{"compound": "Sr₂Si₅N₈", "space_group": "Pmn2₁, no. 31", "system": "(001) slab", "method": "r²SCAN", "remark": "may be polar", "γ_surf [J m⁻²]": 2.21}
{"compound": "Co₃GaB", "space_group": "Pm3̄m, no. 221", "method": "r²SCAN", "bulk elastic modulus [GPa]": 195}